compound	space group	method	result
L12 yttrium trialuminide	No. 221	DFT (PBEsol)	unit cell volume 75.25 Å³; number of formula units Z 1
MoGa	No. 166	MACE-MPA-0 (machine-learned potential)	unit cell volume (hexagonal axes, 6 atoms) 93.12 Å³
Sc₃GaN	No. 221	DFT (PBE)	unit cell volume 84.35 Å³; number of formula units Z 1; volume per atom 16.87 Å³
Y3Sc2InN6	P3m1	PET-OMAD-S (machine-learned potential)	unit cell volume 155.1 Å³; number of atoms in the cell 12
La2Mg4IrPt	Amm2	DFT (r2SCAN)	unit cell volume (Z = 2) 371.2 Å³
Zr₂MnN	No. 63	r2SCAN+rVV10	unit cell volume 254.6 Å³; number of formula units Z 4; volume per atom 15.91 Å³
GeS₂ (germanium disulfide)	No. 186	DFT (LDA)	unit cell volume 111.6 Å³; number of formula units Z 2
ferroelectric orthorhombic zirconia	-	MACE-MPA-0 (machine-learned potential)	unit cell volume 141.8 Å³; number of formula units Z 4